Computed values

formula; symmetry; theory; calculated onset–gap separation (E_onset − E_gap) [eV]; direct absorption onset at α = 10 μm⁻¹ [eV]; direct absorption coefficient at 589 nm [per μm]; theoretical maximum power conversion efficiency of a 0.5 μm thick solar cell from direct absorption [%]
monoclinic BaLaAgTe3; P2_1/m, monoclinic; r²SCAN+rVV10 shifted to the HSE06 gap; 0.81; 2.74; 0.89; 14.2
Cr4OF11; C2; r²SCAN+U shifted to the HSE06 gap; 0.25; 3.03; 0.00; 5.7